* triclinic CuNi<sub>3</sub>O<sub>7</sub> (space group #2): r²SCAN unit cell volume 226.4 Å³, number of formula units Z 2
* monoclinic LaO<sub>4</sub>Ta (space group #15): PET-OMat-S (machine-learned potential) unit-cell volume 337.6 Å³, number of atoms in the cell 24
* orthorhombic C<sub>2</sub>Nb<sub>4</sub>Rh (space group #63): r²SCAN unit-cell volume (Z = 4) 390.9 Å³
* orthorhombic HInO<sub>2</sub> (space group #31): r²SCAN volume of the conventional unit cell 80.24 Å³, number of atoms in the cell 8, volume per atom 10.03 Å³
* NbTeSe (space group R3m): r²SCAN conventional cell volume (hexagonal axes) 234.2 Å³, number of formula units Z 3
* K2LiRhH6 (space group Fm-3m): LDA unit-cell volume 447.2 Å³, number of atoms in the cell 40, volume per atom 11.18 Å³
* hexagonal AlC<sub>2</sub>InZr<sub>4</sub> (space group #187): r2SCAN+rVV10 unit cell volume 142.3 Å³, number of formula units Z 1
* tetragonal Ge<sub>2</sub>Ta (space group #139): PBEsol unit cell volume (6 atoms) 95.32 Å³
* BaGa2B2O7 (space group R32): PBEsol cell volume V (hexagonal axes, Z = 3) 560.0 Å³
* tetragonal SiTa<sub>3</sub> (space group #82): r²SCAN unit cell volume 538.2 Å³, number of formula units Z 8
* tetragonal LaNbO<sub>4</sub> (space group #141): r²SCAN cell volume V (24 atoms) 396.2 Å³, volume per atom 16.51 Å³
* rhombohedral Lu<sub>2</sub>OsW<sub>3</sub> (space group #166): r²SCAN cell volume (hexagonal axes) 335.9 Å³, number of atoms in the cell 18, volume per atom 18.66 Å³